Task: estimate the r2SCAN result for SrCo2Ga3Al6(11-20) in P6/mmm (NM calculation).
Answer: surface energy 1.39 J/m2

Q: What does r2SCAN give for Sr2Cu6As3 in P-62m?
A: The colour CIELAB (L*) is 69, the colour CIELAB (a*) is 8, the colour CIELAB (b*) is -7 and the colour CIELAB (C*) is 11.

Q: What does r2SCAN give for L10 TiRh?
A: The width of hyperbolic range is 0.00 eV and the mean interband ε2 from 800 to 2500 nm is 32.

Q: What does r²SCAN shifted to the HSE06 gap give for CuNbN2 in R-3m?
A: The refractive index at long wavelengths is 3.66, the electronic permittivity is 13.4, the refractive index at 589 nm is 4.34, the birefringence at long wavelengths is 0.302, the birefringence at 589 nm is 0.856 and the onset of direct absorption at 1 per μm is 1.46 eV.

Q: What does r²SCAN+rVV10 give for Ba2SrThSe7 in Imm2?
A: The formation energy is -1.89 eV/atom.

Q: What does r2SCAN give for NbNi14Ge in P4/mmm?
A: The formation energy is -0.08 eV/atom.

Q: What does r2SCAN give for Ti3Pd2Sn3 in P-62m?
A: The plasma frequency is 2.21 eV, the rms Fermi velocity is 2.65 ×10⁵ m/s, the resistivity times mean free path is 28.5 ×10⁻¹⁶ Ω m², the lowest plasma frequency is 2.00 eV, the highest plasma frequency is 2.58 eV and the resistivity times mean free path along best axis is 20.9 ×10⁻¹⁶ Ω m².

Task: estimate the HSEsol result for a (110) film of Hf2RhZn (about 9 Å thick, with Cu for the outermost Rh).
Answer: calculated band gap 0.00 eV

Q: What does MS2 give for Pd2HfIn in Fm-3m?
A: The formation energy is -0.70 eV/atom.

Q: What does r²SCAN with HSE06 band edges give for the point defect Pt_i in Ta2Pt3Se8 in Pbam?
A: The transition level above valence band (+1/0) is 0.50 eV and the transition level below conduction band (+1/0) is 0.66 eV.

Q: What does PET-OMat-S (machine-learned potential) give for VCo3Ge3Si in R3 (remark: without LO-TO splitting)?
A: The highest zone-center phonon frequency is 387 cm-1.

Task: estimate the r2SCAN result for ZnSnP2 in P-4m2 (temperature: 300 K).
Answer: frequency below which heat is carried in 100 nm grains (50%) 79 cm-1 and frequency below which heat is carried in 100 nm grains (90%) 123 cm-1

Q: What does GAM give for the point defect V_Al (q = 0) in Ga4Al3Sb7 in R3 (supercell of 28 atoms)?
A: The calculated widest gap near the Fermi level is 0.550 eV and the calculated gap between filled and empty levels is 0.000 eV.

Q: What does r²SCAN+rVV10 with HSE06 band edges give for the point defect H_i in K6Na3GaSb4 in P63/mmc?
A: The emission width at 300 K (electron capture at charge 0) is 0.29 eV.

Task: estimate the HSE06 result for Nb2PtAu in I4/mmm.
Answer: lowest optical phonon at the zone centre (negative if imaginary) 49.86 cm⁻¹

Q: What does r2SCAN give for 4H-BaRuO3 in P63/mmc?
A: The rms displacement at 298 K (Ba, c) is 0.111 Å, the rms displacement at 298 K (Ba, perpendicular to c) is 0.083 Å, the rms displacement at 298 K (Ru, c) is 0.059 Å, the rms displacement at 298 K (Ru, perpendicular to c) is 0.060 Å, the rms displacement at 298 K (O, c) is 0.085 Å and the rms displacement at 298 K (O, perpendicular to c) is 0.089 Å.

Q: What does r²SCAN with HSE06 band edges give for the point defect Zn_Ge in lithium niobate-type ZnGeO3 (remark: further charges may be stable)?
A: The transition level above valence band (-1/-2) is 1.36 eV and the transition level below conduction band (-1/-2) is 2.32 eV.

Task: estimate the r2SCAN result for Y3Cu2Al9 in Immm.
Answer: electrons per atom (filled shells, Y 4d) 2.3, band centre from the Fermi level (filled shells, Y 4d) -2.26 eV, electrons per atom (filled shells, Cu 3d) 9.7, band centre from the Fermi level (filled shells, Cu 3d) -3.92 eV, electrons per atom (filled shells, Al 3p) 2.3 and band centre from the Fermi level (filled shells, Al 3p) -3.37 eV

Task: estimate the PBEsol result for SnPbGe4S2Te4 in Cm (ε_biax = +3% in the (001) plane).
Answer: lowest optical phonon at the zone centre (negative if imaginary) 38.40 cm⁻¹

Q: What does r2SCAN give for antimony replacing silicon at the interface between PtSi(001) and Si(001) (0.84×10¹⁴ cm⁻²) (remark: the Fermi level reaches a band edge; an idealized interface; this method failed its lab check)?
A: The shift of the electron barrier (doped less clean) is -0.16 eV.

Q: What does r2SCAN give for Ti2NbV(331) in Fm-3m?
A: The surface energy is 2.08 J/m2.

Q: What does r²SCAN+U give for Sr2MnZrO6 in Fm-3m?
A: The net magnetic moment is 0.00 μB/atom.

Task: estimate the r²SCAN+U+rVV10 result for Rb2InTiBr6 in P21/c.
Answer: energy above hull 27 meV/atom and density 3.97 g/cm³

Task: estimate the PET-MAD-S 1.6 (machine-learned potential) result for MgCd2SSe2 in Immm.
Answer: lowest optical phonon at the zone centre (negative if imaginary) 67.77 cm⁻¹

Q: What does r2SCAN give for SrIrPtAl2 in P4/nmm?
A: The permittivity at 633 nm (ε1) is -6.4 and the permittivity at 633 nm (ε2) is 22.

Q: What does r²SCAN+rVV10 give for Ba2CaGa2P4 in C2/m (temperature: 300 K)?
A: The median speed (heat carriers along the worst direction) is 1.7 km/s and the median lifetime (heat carriers along the worst direction) is 15 ps.

Q: What does HSE06 give for Ti2RhNiAg2Al2 in Fmm2 (remark: doubtful: it includes the strain energy of another functional's geometry)?
A: The energy relative to the P-4m2 order is 49.01 meV/atom.

Task: estimate the r2SCAN result for Zr2NiN in Cmcm.
Answer: density 7.32 g/cm³, cohesive energy 6.32 eV/atom and states at Fermi level 0.678 per eV per atom

Task: estimate the r2SCAN result for TiAsSe(011) in Immm (Se termination above As).
Answer: tensile surface stress averaged over directions 0.7 N/m

Q: What does MACE-MPA-0 (machine-learned potential) give for MgCd3Hg2Te6 in P3m1?
A: The elastic constant C44 is 10.34 GPa, the Poisson's ratio (Hill average) is 0.336, the longitudinal speed of sound in a polycrystal is 2.926 km/s, the transverse speed of sound in a polycrystal is 1.454 km/s and the elastic Debye temperature is 146.3 K.

Task: estimate the r²SCAN+rVV10 result for chalcopyrite MgSnAs2.
Answer: bulk modulus 55 GPa

Q: What does r²SCAN shifted to the HSE06 gap give for CsRb2SiF7 in P4/mbm?
A: The onset of direct absorption at 1 per μm is 8.17 eV, the calculated onset above band gap is 0.38 eV, the onset of direct absorption at 10 per μm is 10.10 eV, the direct absorption at 589 nm is 0.00 per μm and the efficiency of an ideal solar cell 0.5 μm thick by direct absorption is 0.0 %.